Calculated properties

Within DFT-r2SCAN, CsRbMgI4 (Cmcm) is found to have a mean electron mass of 0.48 m_e. Within DFT-r2SCAN, V2Al (I4/mmm) is found to have a log moment slope with log volume of 14.1 and a hydrostatic bulk modulus of 125 GPa. Within DFT-r2SCAN, Pd2CuGa6 (P-3m1) is found to have an elastic constant (C11) of 137 GPa, an elastic constant (C12) of 87.4 GPa, an elastic constant (C13) of 83.0 GPa, an elastic constant (C33) of 162 GPa, an elastic constant (C44) of 26.8 GPa and an elastic constant (C14) of -8.2 GPa. Ca3PtAu2 (Cmmm) was studied in DFT-r2SCAN, where its elastic constant (C44) equals 29.6 GPa, its elastic constant (C55) equals 29.6 GPa and its elastic constant (C66) equals 22.7 GPa. CaMn2Bi2 (P-3m1) was studied in r2SCAN + spin-orbit coupling, where its orbital moments (spins along c, Mn) equals 0.024 μB and its orbital moments (spins along a, Mn) equals 0.067 μB. Within DFT-r2SCAN, V(O)⁰ in La2CrO6 (C2/c) (at (0.0, 0.24, 0.41), Wyckoff 8f, μ_O at the O-rich limit) is found to have a defect formation energy of 3.02 eV. SrCu5Al7 (Imm2) was studied in DFT-r2SCAN, where its electrons outside the atoms per formula unit equals 0.11. Sn2Sb2Te5 (P-3m1) was studied in r2SCAN+rVV10, where its volume equals 32.5 Å³/atom. Within DFT-PBEsol, Sr2ZnO2I2 (C2/m) is found to have a volume of 24.0 Å³/atom. CuSiAsS (R3m) was studied in DFT-r2SCAN, where its largest longitudinal e equals 0.16 C/m², its largest longitudinal d equals 1.3 pC/N, its largest shear d equals 2.4 pC/N, its size of hydrostatic d equals 0.4 pC/N, its largest longitudinal g equals 12.8 mV m/N and its largest thickness coupling k2 equals 0.1 %. Within DFT-r2SCAN, BaGaTaO5 (C2/c) is found to have a volume of 14.5 Å³/atom. Within r2SCAN+U, FeGa2VO6 (C2/c) is found to have a mean Bader basin volume (Fe) of 9.4 Å³, a mean Bader basin volume (Ga) of 8.6 Å³, a mean Bader basin volume (V) of 6.9 Å³ and a mean Bader basin volume (O) of 12.7 Å³.